DFT results

[r2SCAN] Pd₄Ni₂As₃ [Amm2]: average Bader volume per Ni atom = 11.0 Å^3, average Bader volume per Pd atom = 15.7 Å^3, average Bader volume per As atom = 15.0 Å^3
[r2SCAN] IrLaGeP [P4/nmm]: average Bader volume per La atom = 21.2 Å^3, average Bader volume per Ir atom = 21.4 Å^3, average Bader volume per Ge atom = 13.8 Å^3, average Bader volume per P atom = 27.3 Å^3